1. Ba4 Ir3 O12 Ta1 (R-3m): DFT (r2SCAN) net magnetic moment μ 0.00 Bohr magnetons per atom
2. Sc3Ag2C (Cmmm): DFT (r2SCAN) net magnetic moment μ 0.18 Bohr magnetons per atom
3. Ce2 Cs3 Se6 Y1 (C2/m): r2SCAN+rVV10 net magnetic moment μ 0.00 Bohr magnetons per atom
4. Si1 Ta1 (Cmcm): DFT (r2SCAN) net magnetic moment μ 0.00 Bohr magnetons per atom
5. In1 O6 Pu1 Rh1 (P-31c): r2SCAN+U net magnetic moment μ 0.00 Bohr magnetons per atom
6. As1 Cs5 I3 K1 (P2_1): DFT (r2SCAN) net magnetic moment μ 0.00 Bohr magnetons per atom
7. Er1 Rb1 Te2 (R-3m), lattice parameters set to KErTe2 values: DFT (r2SCAN) net magnetic moment μ 0.72 Bohr magnetons per atom
8. Al1 Co8 (100) surface (I4/mmm), 11.1 Å thick film: r2SCAN+rVV10 net magnetic moment μ 1.57 Bohr magnetons per atom
9. iron(II) niobate (P4_2/mnm): r2SCAN+rVV10 net magnetic moment μ 0.44 Bohr magnetons per atom
10. Ac2 O7 Ti2 (Pnma): DFT (r2SCAN) net magnetic moment μ 0.00 Bohr magnetons per atom
11. Co2 Cs1 F9 Ra2 (R3m): r2SCAN+U net magnetic moment μ 0.00 Bohr magnetons per atom
12. chromium nitride (Immm): DFT (r2SCAN) net magnetic moment μ 0.00 Bohr magnetons per atom
13. FeTa2O6 (P42/mnm): PBEsol+U net magnetic moment μ 0.44 Bohr magnetons per atom
14. NH4CuPO4·H2O (P21/c): r2SCAN+rVV10 net magnetic moment μ 0.04 Bohr magnetons per atom
15. Cl8 Cs3 Mn2 (R-3m): r2SCAN+U+rVV10 (remark: the magnetic order is undecided) net magnetic moment μ 0.69 Bohr magnetons per atom
16. Ge1 Mn1 Rh1 Ru1 (F-43m), biaxially strained by -3% in the (001) plane, cell otherwise fixed: DFT (r2SCAN) net magnetic moment μ 1.02 Bohr magnetons per atom
17. Cu4 Mn1 Pt4 (I4/mmm): DFT (r2SCAN) net magnetic moment μ 0.51 Bohr magnetons per atom
18. Zr5Co2Ni (I4/mcm): DFT (r2SCAN) net magnetic moment μ 0.00 Bohr magnetons per atom
19. La1 O9 Sr2 Ti3 (P-3c1): DFT (r2SCAN) net magnetic moment μ 0.00 Bohr magnetons per atom
20. F8 Li2 Pu1 U1 (I-4): r2SCAN+U net magnetic moment μ 0.17 Bohr magnetons per atom
21. O6 Pt2 Ti1 (Pmn2_1): r2SCAN+U net magnetic moment μ 0.00 Bohr magnetons per atom
22. As2 Fe1 La2 O2 Ru1 (P-4m2): DFT (r2SCAN) net magnetic moment μ 0.00 Bohr magnetons per atom
23. lithium bromide (P6_3/mmc): DFT (r2SCAN) net magnetic moment μ 0.00 Bohr magnetons per atom
24. Cr1 Mn3 Se6 (R-3): DFT (r2SCAN) net magnetic moment μ 1.50 Bohr magnetons per atom